Simulation summary

tetragonal Ca1 Ni4 P3 (space group P4/mmm)
functional: DFT-r2SCAN
volume of the conventional unit cell: 105.3 Å³
number of formula units Z: 1
volume per atom: 13.16 Å³